Computed values

Within HSE06, A-site-ordered perovskite Cr4Cu3BiO12 is found to have a sizes of the largest moments within atomic spheres (Cr) of 2.34 μB. Within r²SCAN+rVV10, Y3GeTe2 in Immm is found to have a theoretical band gap with spin-orbit coupling of 0.00 eV.